DFT results

## Pb4Se2STe (Pm)
PBEsol results
unit-cell volume: 282.6 Å³
number of atoms in the cell: 8

## perovskite barium tin oxide
PBE+D3 results
cell volume: 74.12 Å³
number of atoms in the cell: 5